Calculated properties

Task: estimate the r2SCAN+rVV10 result for TlLi2SbCl6 [R-3].
Answer: electrons per atom (filled shells, Cl 3p) 5.5 and band centre from the valence band top (filled shells, Cl 3p) -2.79 eV

Q: What does PET-OMat-S (machine-learned potential) give for intermetallic IrCoGa2 [P4/mmm]?
A: The elastic constant C44 is 76.34 GPa, the Poisson's ratio (Hill average) is 0.333, the longitudinal speed of sound in a polycrystal is 4.785 km/s, the transverse speed of sound in a polycrystal is 2.397 km/s and the elastic Debye temperature is 339.1 K.

Q: What does r²SCAN give for MgSi2B12 [Pnma]?
A: The elastic constant (C11) is 380 GPa, the elastic constant (C12) is 57.4 GPa, the elastic constant (C13) is 58.2 GPa, the elastic constant (C22) is 375 GPa, the elastic constant (C23) is 59.8 GPa and the elastic constant (C33) is 454 GPa.

Task: estimate the r²SCAN result for the (001) facet of LaYAs2O8 [I-4] (top layer 2 O, then YAs, from the bulk band edges).
Answer: surface electron affinity 3.0 eV

Task: estimate the HSE06 result for the barium cerium silver chloride BaCeAg2Cl8 [P-1].
Answer: theoretical band gap 1.3 eV

Q: What does r2SCAN+U give for the (21-34) facet of calcium vanadium oxide CaVO2 [R-3m] (top layer CaVO2, then CaVO2)?
A: The empty surface states below conduction bottom is 1.69 eV and the tensile surface stress averaged over directions is 1.2 N/m.

Task: estimate the r²SCAN result for the silver bismuth selenide Ag5BiSe5 [C2/m].
Answer: unscreened plasma energy of free electrons 3.20 eV, least unscreened plasma energy over polarisations 2.55 eV, lowest plasmon 14.78 eV, sunlight absorbed by an opaque piece 58 %, daylight through a 10 nm film 39 % and width of hyperbolic range 0.00 eV

Q: What does r²SCAN give for the (100) surface of K2SrBr4 [Pbam]?
A: The surface energy is 0.2 J/m2.

Q: What does r²SCAN give for the 193Ir Mössbauer effect in intermetallic Sc2HfIr3 [P4/mmm]?
A: The mean isomer shift against Ir metal is 1.18 mm/s.

Q: What does PBEsol give for HfSc3Ga4Sb4 [I4mm]?
A: The density of states within about 0.4 eV of the Fermi level is 0.439 states/eV per atom, the shear modulus (Hill average) is 28.97 GPa, the Young's modulus (Hill average) is 76.92 GPa, the elastic constant C11 is 174.9 GPa, the elastic constant C12 is 29.58 GPa and the elastic constant C13 is 35.00 GPa.

Task: estimate the r²SCAN result for amorphous Cu41W59 (remark: a learned potential made the glass).
Answer: density 15.4 g/cm³

Task: estimate the r2SCAN+U result for a neutral O vacancy in K2MgNiSi2O7 [P312] (O-rich).
Answer: formation energy 6.3 eV

Task: estimate the r²SCAN result for the bismuth scandium sulfide BiScS3 [R3c].
Answer: strongest Raman line 281 cm-1, strongest Raman line percent of area 27, strongest Raman line efficiency 3000 ×10⁻⁹ per cm per sr, total Raman efficiency 11000 ×10⁻⁹ per cm per sr and mean electronic permittivity 9.25

Q: What does PBEsol+D3 give for In5P2As2Sb [Cm] (remark: doubtful: it includes the strain energy of another functional's geometry)?
A: The formation energy is -0.2 eV/atom.

Task: estimate the r2SCAN+rVV10 with HSE06 band edges result for P on Cr's site in CrO3 [Ama2] (in equilibrium with the phases into which the crystal would decompose).
Answer: formation energy with Fermi level in mid gap 1.58 eV

Q: What does r²SCAN give for the sodium copper titanium oxide NaCu3Ti4O12 [P-1]?
A: The shear modulus is 67 GPa and the Young's modulus is 176 GPa.

Task: estimate the PBEsol result for NaTbO2 [I41/amd] (-1% biaxial strain in the (001) plane).
Answer: volume 14 Å³/atom

Q: What does r²SCAN give for intermetallic RhPtAuIn [Pmmm]?
A: The unscreened plasma energy of free electrons is 5.10 eV, the least unscreened plasma energy over polarisations is 4.51 eV, the lowest plasmon is 20.03 eV, the plasmonic quality −ε1/ε2 at 633 nm is 0.27, the sunlight absorbed by an opaque piece is 39 % and the daylight through a 10 nm film is 25 %.

Task: estimate the r2SCAN0 result for ordered Ca0.5Ba0.5InCl3 [R3] (on the lattice of CaIn2PbCl6).
Answer: theoretical smallest direct gap 5.411 eV

Task: estimate the HSE06 result for La at the In position in amorphous O0.6In0.4 (mean over sites) (remark: this method missed its lab check; a learned potential made the glass; often inside a band).
Answer: vertical level above valence band (charge +1 to 0) 2.10 eV and vertical level below conduction band (charge +1 to 0) 0.06 eV

Q: What does r²SCAN give for amorphous Au20Ca32Nb27Ti21 (remark: a learned potential made the glass)?
A: The density is 6.020 g/cm³ and the formation energy is -0.089 eV/atom.

Task: estimate the r²SCAN result for ZrCo4Ag [F-43m].
Answer: formation energy -0.1 eV/atom

Q: What does HSE06 give for Ca6NiN5 [P63/mcm]?
A: The theoretical band gap is 1.4 eV.

Q: What does r²SCAN give for auric fluoride (AuF3) [R-3c]?
A: The nearest neighbours (Au–F) is 2.08 Å.

Task: estimate the PET-OMat-S (machine-learned potential) result for the potassium magnesium cadmium arsenide KMg2Cd2As3 [R-3m].
Answer: bulk modulus 33 GPa

Q: What does r²SCAN give for Zr4Pd2In5 [P2/m]?
A: The field gradient Vzz (Pd) is 6.44 ×10²¹ V/m², the field gradient's asymmetry (Pd) is 0.62, the quadrupole coupling size (Pd) is 103 MHz and the highest NQR line (Pd) is 29.0 MHz.

Q: What does MN15 give for ordered Ba0.5Sr0.5AgO4 [P1] (on the lattice of BaSrCu2O8)?
A: The theoretical smallest direct gap is 4.348 eV.

Q: What does r2SCAN+U give for the rubidium nickel fluoride Rb4NiF6 [R-3c]?
A: The hole mass (along c) is 47 m_e.

Task: estimate the r2SCAN+D3(BJ)-ATM result for a neutral Ti vacancy in intermetallic Ti2IrAl3 [P63/mmc] (36-atom cell, from the pure elements).
Answer: formation energy 3.2 eV

Task: estimate the r2SCAN+rVV10 result for P-3m1 HfSe2(0001) on Pmn21 Ag3PS4(010).
Answer: work of separation 0.28 J/m², shortest distance across 3.38 Å and interface dipole -0.27 eV

Task: estimate the HSE06 result for the potassium gold telluride KAuTe [F-43m].
Answer: formation energy -0.4 eV/atom

Q: What does r²SCAN give for ordered Ba1.5Sr0.5TcN3 [P-3m1]?
A: The mean Bader basin volume (Ba) is 27.6 Å³, the mean Bader basin volume (Sr) is 16.9 Å³, the mean Bader basin volume (Tc) is 21.8 Å³ and the mean Bader basin volume (N) is 19.0 Å³.